{"formula": "Ti2ZnGe3", "sg": "Amm2", "xc": "HSE12s", "calculated band gap [eV]": 0.00}
{"formula": "In4B6O15", "sg": "R3", "xc": "hybrid DFT (HSE06)", "calculated band gap [eV]": 5.19}
{"formula": "rhombohedral ZrNi₁₂B₆", "sg": "R3̄m", "xc": "DFT (r2SCAN)", "calculated band gap [eV]": 0.00}
{"formula": "trigonal CsKTl₂Te₂", "sg": "P3̄m1", "xc": "r2SCAN+rVV10", "calculated band gap [eV]": 1.55}
{"formula": "rhombohedral PuZnAsO", "sg": "R3̄m", "xc": "hybrid DFT (HSE06)", "calculated band gap [eV]": 0.82}
{"formula": "cubic W₆SnPb", "sg": "Pm3̄", "case": "1/1 superlattice", "xc": "AM05", "calculated band gap [eV]": 0.00}
{"formula": "Cu3Au-type Mn₃Ge", "case": "+2% (001) biaxial strain", "xc": "PBEsol+DMFT", "calculated band gap [eV]": 0.00, "expt.": "unstrained Mn3Ge (phase not stated): band gap = 0 eV (a metal, no gap)"}
{"formula": "tetragonal PoGa₂Te₄", "sg": "I4/m", "xc": "DD-RSH-CAM", "calculated band gap [eV]": 1.76}